First-principles data

Compound, Symmetry, Functional, Result
WZrN2, P-3m1, DFT-PBE, cell volume V 44.80 Å³; number of atoms in the cell 4; volume per atom 11.20 Å³
NiO2, P6_3mc, HSE06+D3, cell volume (6 atoms) 60.22 Å³
BiSb3S6, P2_1/m, r2SCAN+rVV10, conventional cell volume 499.2 Å³; number of formula units Z 2; volume per atom 24.96 Å³
TaSrTlS4, P2_1/m, r2SCAN+rVV10, unit cell volume 392.8 Å³; number of atoms in the cell 14; volume per atom 28.06 Å³
Na4GeO4, P-1, DFT-PBEsol, unit-cell volume (18 atoms) 244.5 Å³
ZrNi2Cu3, Cmmm, DFT-PBEsol, unit cell volume 155.2 Å³; number of atoms in the cell 12
WBiCsO6, Pnma, DFT-r2SCAN, volume of the conventional unit cell (36 atoms) 592.6 Å³
Eu2TeBr2, P-3m1, r2SCAN+rVV10, conventional cell volume 172.4 Å³; number of atoms in the cell 5